According to r2SCAN meta-GGA, MgPt3Cu2 in Cmmm has a shortest Pt–Cu bond length of 2.62 Å and a shortest Mg–Pt bond length of 2.67 Å.

According to r2SCAN+rVV10, the cubic PbS (110)/orthorhombic ZnSb (010) interface has a separation work of 0.572 J/m² and a d_min (film–substrate) of 2.29 Å.

At the r2SCAN meta-GGA level, the (11-20) surface of AgTi2(PO4)3 in R-3c (ending in 4 O over P and 2 P) shows an occupied surface-state level above the bulk VBM of 0.64 eV and a half the trace of the surface stress tensor (tensile positive) of 0.5 N/m.

At the r2SCAN meta-GGA level, SrCrTeO6 in P-31c shows a shortest Cr–O bond length of 1.92 Å, a shortest Te–O bond length of 1.93 Å and a shortest Sr–O bond length of 2.54 Å.

According to r2SCAN meta-GGA, YNi2Ga5 in Immm has a ΔHf of -0.51 eV atom⁻¹.

According to HSE06 hybrid DFT, Fe6Co in R-3m (under an applied pressure of 1.5 GPa) has a net magnetic moment μ of 2.62 μB/atom.

According to r2SCAN meta-GGA, In4Ga5Bi in Pmmn has a ΔHf of 0.08 eV atom⁻¹.

At the r2SCAN meta-GGA level, Ba3GaSb2O9 in P-3m1 shows a Ba 5d partial density of states at the Fermi level per eV per Ba atom of 0.001, a Ga 4s partial density of states at the Fermi level per eV per Ga atom of 0.032, a Ga 4p partial density of states at the Fermi level per eV per Ga atom of 0.022, a Sb 5s partial density of states at the Fermi level per eV per Sb atom of 0.13, a Sb 5p partial density of states at the Fermi level per eV per Sb atom of 0.025 and an O 2p partial density of states at the Fermi level per eV per O atom of 0.032.